r2SCAN+rVV10 gives AuTeO$_4$ (Cmmm) a unscreened plasma energy of free electrons of 2.57 eV, a least unscreened plasma energy over polarisations of 1.56 eV, a lowest plasmon of 1.02 eV, an interband onset of 0.98 eV, a width of clear window above plasmon of 0.00 eV and a sunlight absorbed by an opaque piece of 76 %.
Measurements on Al2Ca3O6 (Pa-3) find a refractive index of 1.71 (at 589 nm, 298 K). r²SCAN predicts that Al$_2$Ca$_3$O$_6$ (I4/mmm) has an electronic permittivity of 3.38, an ionic permittivity of 12.2, a refractive index of 1.84, a birefringence of 0.028, a reflectance below the gap of 0.087 and an electronic polarisability of 13.3 Å³ per formula unit.
r2SCAN+U predicts that MoTmBa$_2$O$_6$ (I4/mmm) has a volume of 14.6 Å³/atom.
r²SCAN predicts that Rh$_4$Si$_3$Sb (Pm) has a mean interband ε2 from 800 to 2500 nm of 8.4.
r2SCAN+U and HSE06 gives Ca2MnCrO6 (P-1) a strongest infrared line of 272 cm-1, a strongest infrared line's intensity of 2613 km/mol, a total infrared intensity of 18930 km/mol and a highest polar longitudinal frequency of 804 cm-1.
r2SCAN+U gives Ti$_3$Mn$_5$Ca$_8$O$_{23}$ (Pmm2) a net moment of 0.44 μB/atom.
r²SCAN predicts that Ba2TiIrO6 (Fm-3m) has a site moments (Ti) of -0.05 μB, a site moments (Ir) of 0.44 μB and a site moments (O) of 0.08 μB.
r²SCAN predicts that Na3HoSi2O7 (P63/m) has a distance to the next valence band of 0.00 eV.